r2SCAN+rVV10 predicts that C$_{7}$H$_{8}$ClNO$_{6}$ in #2 has an E(VB) − E(VB−1) of 0.00 eV. r2SCAN+rVV10 gives K2H2Po in C2/c an E(VB) − E(VB−1) of 0.00 eV. r²SCAN predicts that Ge1 Hf1 O5 Pb1 in #15 has an E(VB) − E(VB−1) of 0.69 eV. r2SCAN+rVV10 predicts that P3 Sr2 in #14 has an E(VB) − E(VB−1) of 0.00 eV. r2SCAN+rVV10 gives Al2 Mg3 Se6 in #146 an E(VB) − E(VB−1) of 0.33 eV. r2SCAN+rVV10 gives C$_{14}$H$_{12}$BClN$_{2}$O$_{2}$ in #12 an E(VB) − E(VB−1) of 0.00 eV. r²SCAN gives Cu1 P1 S3 in #136 an E(VB) − E(VB−1) of 0.00 eV. r2SCAN+rVV10 gives Na2 Rb2 Te4 Zr1 in #21 an E(VB) − E(VB−1) of 0.67 eV. r2SCAN+rVV10 gives C$_{10}$H$_{15}$N$_{3}$O$_{4}$ in #7 an E(VB) − E(VB−1) of 0.00 eV. r²SCAN predicts that BaAu2GeS4 in C2221 has an E(VB) − E(VB−1) of 0.55 eV. r²SCAN gives Bi3Al5S12 in Ia-3d an E(VB) − E(VB−1) of 0.00 eV. r²SCAN gives Ag3 O4 V1 in #31 an E(VB) − E(VB−1) of 0.03 eV. r²SCAN predicts that tavorite LiMg(SO$_{4}$)F has an E(VB) − E(VB−1) of 0.05 eV. r2SCAN+rVV10 gives Cl2 F2 Pb1 Tl2 in #139 an E(VB) − E(VB−1) of 2.03 eV. r2SCAN+rVV10 gives Br1 I3 Rb2 Sr1 in #71 an E(VB) − E(VB−1) of 0.00 eV. r2SCAN+rVV10 gives Tl6CdCl8 in Fm-3m an E(VB) − E(VB−1) of 0.00 eV.